Calculations on AgZn$_{2}$BO$_{4}$ in I-42m with r2SCAN meta-GGA yield a K$_{0}$ of 165 GPa.
Calculations on ZnGe13Si17P in Pm with r2SCAN meta-GGA yield a worst-axis resistivity scaling figure of merit ρ$_{0}$ × λ of 716 ×10⁻¹⁶ Ω m².
With r2SCAN+U, we obtain for KCo2O4 in Pmmn a net magnetization of 0.00 μ_B/atom.
Calculations on a Cl atom occupying an O lattice site in olivine magnesium orthogermanate (crystallographic site 8d, x/a = 0.16, y/b = 0.52, z/c = 0.27) with HSE06 hybrid DFT yield an ε(1+/1−) − E$_{v}$ of 4.52 eV and an E$_{c}$ − ε(1+/1−) of 0.96 eV.
Calculations on Mg7Zn in I4/mmm with r2SCAN meta-GGA yield a K$_{0}$ of 42 GPa.
With r2SCAN+rVV10, we obtain for zinc-blende boron bismuthide a computed lowest direct bandgap of 0.47 eV.
Calculations on H at an interstitial site in 3R-molybdenum sulfoselenide with r2SCAN+rVV10 with HSE06 band edges yield a zero-phonon line for hole capture in charge state 0 of 0.94 eV, a d$_{FC}$ (hole capture, initial charge state 0) of 0.08 eV, a PL peak position for radiative hole capture by the 0 charge state of 0.86 eV and an emission bandwidth at room temperature for hole capture by a center of charge 0 of 0.15 eV.
With r2SCAN meta-GGA, we obtain for the (10-10) surface of Zr6O in P-31m (ending in 2 Zr over Zr2O) a Δz of surface Zr (positive away from the slab center) of -0.13 Å.
With HSE06 + SOC, we obtain for Bi4SeS5 in C2/m a thermoelectric power of the undoped crystal along its least conducting principal axis at room temperature of 614 uV/K, a thermoelectric power of the undoped crystal along its least conducting principal axis at 600 K of 486 uV/K and a thermoelectric power of the undoped crystal along its least conducting principal axis at 900 K of 387 uV/K.
With r2SCAN meta-GGA, we obtain for Mg$_{2}$Ag$_{3}$Au$_{3}$ in Immm a density of electronic states at ε$_{F}$ of 0.27 per eV per atom.
Calculations on C6H4Cl2MnN2 in P21/c with r2SCAN+rVV10 yield a conduction-band effective mass 2° off the bc-plane normal of 1.6 m₀, a conduction-band effective mass at 2° from the c axis of 2.9 m₀ and a m$_{e}$*[010] of 6.7 m₀.
Calculations on a C atom occupying a P lattice site in Ca$_{3}$Al$_{2}$P$_{4}$ in C2/c (Wyckoff position 8f (0.16, 0.09, 0.94), at the chemical potential limit most favorable to the defect) with r2SCAN with HSE06 band edges yield a defect formation energy ΔH$_{D}$,q (q = +1, E$_{F}$ = E$_{V}$) of 2.81 eV, a defect formation energy ΔH$_{D}$,q (q = 0, E$_{F}$ = E$_{V}$) of 2.11 eV and a defect formation energy ΔH$_{D}$,q (q = -1, E$_{F}$ = E$_{V}$) of 2.44 eV.
With r2SCAN meta-GGA, we obtain for Ir$_{2}$Co$_{3}$Rh in Pmm2 an atomic volume of 12.7 Å³/atom.
With r2SCAN shifted to the HSE06 gap, we obtain for Ca6Al3Si8N18 in P1 a refractive index at 589 nm for light polarized at 40° to b of 1.87, a refractive index at 23° from [001] at a wavelength of 589 nm of 2.06 and a 589 nm refractive index along an indicatrix axis inclined at 27° to a of 2.15.
With r2SCAN meta-GGA, we obtain for L-Mg$_{2}$NF a number of 2p electrons per nitrogen atom in filled states of 5.1, an occupied N 2p band center relative to the valence band maximum of -1.32 eV, a number of 2p electrons per fluorine atom in filled states of 5.8 and an occupied F 2p band center relative to the valence band maximum of -6.52 eV.
Calculations on a Sb-site vacancy in InGaAlSb$_{3}$ in Imm2 (Wyck. 2b, frac. coords. 0 0.5 0.91) with r2SCAN+rVV10 with HSE06 band edges (remark: further charges may be stable) yield an unpaired-spin count for q = +1 of 0.00, an unpaired-spin count for q = -1 of 0.00 and an unpaired-spin count for q = -2 of 1.
With r2SCAN meta-GGA, we obtain for AgMg$_{5}$S$_{6}$ in C2/m a bare Drude plasma energy of 1.65 eV, a lowest unscreened intraband plasma energy over electric-field directions of 0.73 eV, a lowest plasmon energy of 18.17 eV, an absorptance averaged over the solar spectrum in the opaque limit of 80 %, a luminous transmittance of a 10 nm thick film of 88 % and a width of the energy range where the principal components of Re ε differ in sign of 0.26 eV.
With r2SCAN meta-GGA, we obtain for Sc4OsCd3 in P4/mmm a colour parameter L* of 74, a CIELAB red-green coordinate a* of 0.00, a color parameter b* of 2 and a C* of 2.
With HSE06 hybrid DFT, we obtain for manganese thiophosphate in P-31m a computed electronic band gap of 2.94 eV. Experimentally, MnPS3 (monoclinic, C2/m) has an optical gap of 3.0 eV.
Calculations on LaMg$_{2}$Ru in Cmcm with r2SCAN meta-GGA yield a Re ε$_{r}$ at 633 nm wavelength of -3.2 and an absorptive part ε$_{2}$ of the complex permittivity for 633 nm light of 19.
Calculations on TiTaPt$_{2}$ in P4/mmm with r2SCAN meta-GGA yield a magnitude of m$_{s}$(Ti) with SOC of 0.61 Bohr magnetons and a spin contribution to the total magnetic moment with SOC of 0.71 μB per formula unit.
Calculations on C$_{16}$H$_{14}$CaO$_{8}$ in C2/c with r2SCAN+rVV10 yield a hole effective mass along b of 7.5 m₀, an effective mass of holes in a direction inclined at 17° to [101] of 21 m₀ and an effective mass of holes in a direction inclined at 27° to [10−1] of 23 m₀.
With PET-OMat-S (machine-learned potential), we obtain for BaSrBiSbO$_{6}$ in R3 (remark: without LO-TO splitting) an ω$_{max}$(Γ) of 639 cm-1.
With r2SCAN+rVV10, we obtain for CsTlTiBr$_{6}$ in P312 an E$_{hull}$ of 114 meV per atom, an E$_{coh}$ per atom of 3.26 eV per atom, a mass density of 4.03 g/cc and a formation energy E$_{f}$ calculated with spin–orbit coupling (SOC) of -1.355 eV per atom.
Calculations on As on the Al site in chalcopyrite In$_{0.5}$Al$_{0.5}$As with r2SCAN+rVV10 with HSE06 band edges yield an ε(2+/1+) − E$_{v}$ of 0.54 eV, an E$_{c}$ − ε(2+/1+) of 1.10 eV, an ε(1+/0) − E$_{v}$ of 0.95 eV and an E$_{c}$ − ε(1+/0) of 0.68 eV.
With r2SCAN+rVV10, we obtain for R-3m GeSb$_{2}$Te$_{4}$(0001) on a Fddd RuAl$_{2}$(111) substrate a W$_{sep}$ of 1.30 J/m² and a closest atomic contact across the interface of 2.63 Å.
With r2SCAN meta-GGA, we obtain for LaY3Mg6 in P21/m a density of electronic states at ε$_{F}$ of 0.79 per eV per atom.
Calculations on Ce$_{3}$Pd$_{3}$Bi$_{4}$ in I-43d with r2SCAN+rVV10 yield a number of 6s electrons per bismuth atom in filled states of 1.7, a DOS-weighted average of E − E$_{F}$ over occupied Bi 6s states of -10.82 eV, a number of 6p electrons per bismuth atom in filled states of 3.4 and a DOS-weighted average of E − E$_{F}$ over occupied Bi 6p states of -2.36 eV.
Calculations on C$_{3}$H$_{10}$Mn$_{2}$N$_{2}$Se$_{2}$ in Cmc2$_{1}$ with r2SCAN+rVV10 and HSE06 yield a longitudinal piezoelectric e constant maximised over direction of 0.30 C/m2, a maximum longitudinal piezoelectric strain coefficient of 8.6 pC/N, a max. piezo charge constant d (shear mode) of 7.8 pC/N, an abs(d$_{h}$) of 5.4 pC/N, a max. longitudinal piezo voltage constant g of 174 mV m/N and a maximum thickness-mode electromechanical coupling coefficient k_t² of 4.4 %.
Calculations on ordered Hf$_{0.5}$Zr$_{0.5}$Rh in Cmcm with r2SCAN meta-GGA (remark: metallic, and in good metals electrons carry most of the heat) yield a ratio of bulk modulus to shear modulus of 2.93, a compressional wave velocity of 4.88 km/s, a speed of sound (transverse waves) of 2.36 km/s, a mean sound speed of 2.65 km/s, a Θ$_{D}$ of 302 K and a lower limit of lattice thermal conductivity of 0.78 W/m-K.
Calculations on MoNi$_{6}$Au in P4/mmm with r2SCAN meta-GGA yield a density of electronic states at ε$_{F}$ of 0.45 per eV per atom.
With HSE06 hybrid DFT, we obtain for Ga$_{4}$NP$_{3}$ in P3m1 (at 12 gigapascals) a computed direct band gap of 0.219 eV.